Calculated properties

We ran HSE06 hybrid DFT on ZnScRhO4 in Imma and found that its computed least direct gap is 2.64 eV and its computed band gap with spin-orbit coupling is 2.65 eV.
We ran DFT (PBEsol) on BiCuOSe in P4/nmm and found that its isotropic shear modulus is 36.1 GPa, its isotropic Young's modulus is 95.2 GPa, its isotropic Poisson's ratio is 0.320, its elastic constant C11 is 156 GPa, its elastic constant C12 is 69.4 GPa and its elastic constant C13 is 65.3 GPa. As measured, it has a Young's modulus of 76.5 GPa (tetragonal, ZrSiCuAs type) and a Poisson's ratio of 0.25.
We ran r2SCAN meta-GGA on LaIrSn5 in P4/mmm and found that its states at the Fermi level per eV per atom of its element (La 5d) is 0.46, its states at the Fermi level per eV per atom of its element (La 4f) is 0.16, its states at the Fermi level per eV per atom of its element (Ir 5d) is 0.55, its states at the Fermi level per eV per atom of its element (Sn 5s) is 0.093 and its states at the Fermi level per eV per atom of its element (Sn 5p) is 0.35.
When KFeO2 in Pbca is calculated with HSE06 hybrid DFT, the computed least direct gap is 4.76 eV.